Calculated properties

We ran revPBE+D3 on W$_5$B$_{21}$ (No. 176) (remark: in the model cell's axes, which needn't be the real crystal's) and found that its elastic modulus C$_{11}$ is 647 GPa, its elastic modulus C$_{12}$ is 112 GPa, its elastic modulus C$_{13}$ is 152 GPa, its elastic modulus C$_{33}$ is 562 GPa, its elastic modulus C$_{44}$ is 281 GPa and its elastic modulus C$_{66}$ is 267 GPa. When Na$_2$AgAuS$_2$ (No. 187) is calculated with DFT (PBEsol) (remark: doubtful: the cell is unstable against strain in DFT), the elastic modulus C$_{11}$ is 75.39 GPa, the elastic modulus C$_{12}$ is 127.9 GPa, the elastic modulus C$_{13}$ is 18.04 GPa, the elastic modulus C$_{33}$ is 34.41 GPa and the elastic modulus C$_{44}$ is 10.98 GPa. When B2 RhTi is calculated with SevenNet-l3i5 (machine-learned potential) (remark: doubtful: the cell is unstable against strain in DFT), the elastic modulus C$_{11}$ is 179.2 GPa, the elastic modulus C$_{12}$ is 191.4 GPa and the elastic modulus C$_{44}$ is 59.36 GPa. As measured, Fe3Si (Fm-3m) has a C11 of 232 GPa (single crystal, 293 K, ultrasonic), a C12 of 156 GPa (single crystal, 293 K, ultrasonic) and a C44 of 135 GPa (single crystal, 293 K, ultrasonic). We ran hybrid DFT (HSE06) on gupeiite (triiron silicide) (remark: doubtful: the run may have ended in a false, metastable or unconverged electronic or spin state) and found that its elastic modulus C$_{11}$ is -116.1 GPa, its elastic modulus C$_{12}$ is 346.2 GPa and its elastic modulus C$_{44}$ is -188.4 GPa. When RbAgSiCl$_6$ (No. 149) is calculated with DFT-LDA, the elastic modulus C$_{11}$ is 40.05 GPa, the elastic modulus C$_{12}$ is 34.07 GPa, the elastic modulus C$_{13}$ is 20.12 GPa, the elastic modulus C$_{33}$ is 19.22 GPa and the elastic modulus C$_{44}$ is 12.78 GPa. We ran PET-OMAD-S (machine-learned potential) on Ba$_2$Cu$_3$Se$_2$Te$_2$ (No. 139) and found that its elastic modulus C$_{11}$ is 86.71 GPa, its elastic modulus C$_{12}$ is 36.63 GPa, its elastic modulus C$_{13}$ is 12.01 GPa, its elastic modulus C$_{33}$ is 45.37 GPa and its elastic modulus C$_{44}$ is -13.39 GPa. We ran PET-OMAD-S (machine-learned potential) on ZrIr$_2$In (No. 225) (remark: doubtful: the cell is unstable against strain in DFT) and found that its elastic modulus C$_{11}$ is 103.9 GPa, its elastic modulus C$_{12}$ is 244.9 GPa and its elastic modulus C$_{44}$ is 101.9 GPa. We ran r2SCAN+rVV10 on blythite (Mn$_5$Si$_3$O$_{12}$) (remark: in the listed cell's axes, as a mean over any domains of the calculated I4_1/a structure) and found that its elastic modulus C$_{11}$ is 226 GPa, its elastic modulus C$_{12}$ is 137 GPa, its elastic modulus C$_{13}$ is 137 GPa, its elastic modulus C$_{33}$ is 226 GPa, its elastic modulus C$_{44}$ is 46.0 GPa and its elastic modulus C$_{66}$ is 46.0 GPa.